Eliashberg theory (on r2SCAN's linear response, with PBEsol's spin-orbit correction) run on Au4 Ba1 Ca1 [P6/mmm] finished: Sommerfeld coefficient γ in r2SCAN, with any correction for spin-orbit coupling = 6.04 mJ/(mol K²), superconducting temperature by anisotropic Eliashberg theory in r2SCAN, with any correction for spin-orbit coupling = 0.4 K, electron-phonon coupling λ = 0.41, superconducting temperature by isotropic Eliashberg theory = 0.0 K, product of λ and the phonons' mean square energy in r2SCAN, with any correction for spin-orbit coupling = 23 meV², logarithmic mean energy of the phonons that couple in r2SCAN, with any correction for spin-orbit coupling = 5.0 meV
Eliashberg theory (on r2SCAN's linear response, with PBEsol's spin-orbit correction) run on O1 Sb1 Sc2 [Pmmn] finished: Sommerfeld coefficient γ in r2SCAN, with any correction for spin-orbit coupling = 5.19 mJ/(mol K²), superconducting temperature by anisotropic Eliashberg theory in r2SCAN, with any correction for spin-orbit coupling = 0.3 K, electron-phonon coupling λ = 0.38, superconducting temperature by isotropic Eliashberg theory in r2SCAN, with any correction for spin-orbit coupling = 0.2 K, London penetration depth without defects in r2SCAN, with any correction for spin-orbit coupling = 69 nm, coherence length without defects in r2SCAN, with any correction for spin-orbit coupling = 2124 nm
r2SCAN with the coupling to phonons run on Cl2 S4 Sc5 [P3m1] finished: Sommerfeld coefficient γ in r2SCAN, with any correction for spin-orbit coupling = 28.05 mJ/(mol K²)
r2SCAN with the coupling to phonons run on As1 K3 La2 S2 [R-3m], spin-orbit: if heavy finished: Sommerfeld coefficient γ in r2SCAN, with any correction for spin-orbit coupling = 8.70 mJ/(mol K²)
Eliashberg theory (on r2SCAN's linear response, with PBEsol's spin-orbit correction) run on N2 Th1 Y1 [P4/mmm] finished: Sommerfeld coefficient γ in r2SCAN, with any correction for spin-orbit coupling = 3.31 mJ/(mol K²), superconducting temperature by anisotropic Eliashberg theory in r2SCAN, with any correction for spin-orbit coupling = 0.3 K, electron-phonon coupling λ = 0.363, superconducting temperature by isotropic Eliashberg theory in r2SCAN, with any correction for spin-orbit coupling = 0.2 K, London penetration depth without defects in r2SCAN, with any correction for spin-orbit coupling = 42 nm, coherence length without defects in r2SCAN, with any correction for spin-orbit coupling = 3525 nm
Eliashberg theory (on r2SCAN's linear response, with PBEsol's spin-orbit correction) run on Mo8 W1 [I4/mmm] finished: Sommerfeld coefficient γ in r2SCAN, with any correction for spin-orbit coupling = 15.26 mJ/(mol K²), superconducting temperature by anisotropic Eliashberg theory in r2SCAN, with any correction for spin-orbit coupling = 0.5 K, electron-phonon coupling λ = 0.39, superconducting temperature by isotropic Eliashberg theory = 0.4 K, London penetration depth without defects in r2SCAN, with any correction for spin-orbit coupling = 30 nm, coherence length without defects in r2SCAN, with any correction for spin-orbit coupling = 2190 nm
r2SCAN with the coupling to phonons run on BaRu2Ge2 [I4/mmm], spin-orbit: if heavy finished: Sommerfeld coefficient γ in r2SCAN, with any correction for spin-orbit coupling = 5.23 mJ/(mol K²)
r2SCAN with the coupling to phonons run on N4 Nb1 Sc5 [C2/m] finished: Sommerfeld coefficient γ in r2SCAN, with any correction for spin-orbit coupling = 7.42 mJ/(mol K²)
r2SCAN with the coupling to phonons run on Y3Se4 [Cmmm] finished: Sommerfeld coefficient γ in r2SCAN, with any correction for spin-orbit coupling = 5.14 mJ/(mol K²)
r2SCAN with the coupling to phonons run on B1 C1 Li2 [R3m], spin-orbit: if heavy finished: Sommerfeld coefficient γ in r2SCAN, with any correction for spin-orbit coupling = 1.67 mJ/(mol K²)
Eliashberg theory (on r2SCAN's linear response, with PBEsol's spin-orbit correction) run on ScAuAl2 [Cmcm] finished: Sommerfeld coefficient γ in r2SCAN, with any correction for spin-orbit coupling = 3.69 mJ/(mol K²), superconducting temperature by anisotropic Eliashberg theory in r2SCAN, with any correction for spin-orbit coupling = 0.0 K, electron-phonon coupling λ = 0.269, superconducting temperature by isotropic Eliashberg theory in r2SCAN, with any correction for spin-orbit coupling = 0.0 K, product of λ and the phonons' mean square energy in r2SCAN, with any correction for spin-orbit coupling = 149 meV², logarithmic mean energy of the phonons that couple = 17.5 meV
r2SCAN with the coupling to phonons run on ScNb₂MoC₃H [R3m], spin-orbit: if heavy finished: Sommerfeld coefficient γ in r2SCAN, with any correction for spin-orbit coupling = 9.94 mJ/(mol K²)